First-principles data

At the HSE06 hybrid DFT level, K3BS3 (P21/c, monoclinic) shows a calculated electronic band gap of 3.7 eV.
According to r2SCAN+rVV10, CsLiNpSe3 (Cmcm, orthorhombic) has a magnitude of the Np spin magnetic moment with spin-orbit coupling of 2.90 μ_B and a net μ_spin (SOC) of 2.88 μB per formula unit.
At the HSE06 hybrid DFT level, Sn2GaO (R3m) shows a lowest q = 0 optical phonon frequency ν_opt (minus sign if imaginary) of 29.10 cm⁻¹.
At the Boltzmann equation in PET-MAD, on a structure that the potential relaxed and DFT didn't level, AuSiP (R3m) (temperature: 300) shows a mean lattice thermal conductivity κ_L at 300 K (BTE, machine learning potential) of 22.97 W/(m·K), a largest eigenvalue of the κ_l tensor at 300 K (MLIP + BTE) of 23.81 W/(m·K), a phonon thermal conductivity κ_ph in the direction where it is lowest, from the Boltzmann equation with an ML potential at 300 K of 22.54 W/(m·K), a ratio of maximum to minimum directional lattice thermal conductivity at 300 K from the Boltzmann transport equation with a machine learning interatomic potential of 1.06, a directionally averaged lattice thermal conductivity κ_L of the isotopically pure crystal at 300 K from the phonon BTE with an ML potential of 23.19 W/(m·K) and a mean ratio of phonon linewidth to phonon frequency at 300 K from the Boltzmann equation with MLIP force constants of 3.90 %.